DFT results

- Al2Co3Cu3 (Amm2): DFT (PBEsol) volume of the unit cell 181.1 Å³, number of formula units Z 2, volume per atom 11.32 Å³
- BiO6Sr2Ta (P21/c): DFT (r2SCAN) unit cell volume (Z = 2) 293.8 Å³
- CdS2SeZn2 (R3m): PBEsol+D3(BJ) unit-cell volume (hexagonal axes, 18 atoms) 381.5 Å³
- Bi2CaO9Ta2 (I4/mmm): SevenNet-l3i5 (machine-learned potential) volume of the unit cell (28 atoms) 384.4 Å³, volume per atom 13.73 Å³
- Al4AsP2Sb (P3m1): DFT (r2SCAN) cell volume V 185.3 Å³, number of formula units Z 1
- GeLiMg (Pmmn): DFT (r2SCAN) volume of the unit cell (6 atoms) 104.2 Å³
- Li3PO4 (I-42m): DFT (r2SCAN) volume of the unit cell 151.8 Å³, number of atoms in the cell 16
- Al2La2S (R-3m): mBEEF unit cell volume (hexagonal axes, Z = 3) 384.2 Å³, volume per atom 25.61 Å³
- CoFe2Ni3 (P2/m): HISS (remark: doubtful: it relaxed to a cell whose proportions differ from the given one's by over 8%) volume of the conventional unit cell (Z = 1) 71.17 Å³
- CuGaHf (P-6m2): hybrid DFT (HSE06) volume of the unit cell 98.05 Å³, number of atoms in the cell 6
- Cd7MgS6Se2 (P3m1): DFT (PBEsol) conventional cell volume 405.9 Å³, number of formula units Z 1, volume per atom 25.37 Å³
- Sc2Si2Zr (P4/mbm): DFT (r2SCAN) unit cell volume (10 atoms) 191.8 Å³
- Ti2Zn3Zr (P4/mmm): DFT (PBEsol) unit cell volume 95.11 Å³, number of formula units Z 1, volume per atom 15.85 Å³
- Ca3LaN8Ti4 (Cmm2): DFT (r2SCAN) unit cell volume (Z = 2) 429.1 Å³, volume per atom 13.41 Å³
- PtNi3GeSi3 (Pm): DFT (PBEsol) cell volume V (8 atoms) 103.5 Å³, volume per atom 12.94 Å³
- AgAl (Pmmn): DFT (r2SCAN) cell volume (Z = 2) 65.24 Å³, volume per atom 16.31 Å³